Simulation summary

r²SCAN+rVV10 shifted to the HSE06 gap run on Na3TlCl6 (C2) finished: refractive index at 589 nm (at 41° from c) = 1.78, refractive index at 589 nm (along b) = 1.79, refractive index at 589 nm (at 21° from a) = 1.80
DFT (r2SCAN) run on Zr2TiMo3N6 (P312), O substituting for N, 1 in 18 (remark: doubtful: the cells may differ in a second way, such as a distortion that only some of them made, so their differences needn't come from the stated change) finished: substitution energy = -2.0 eV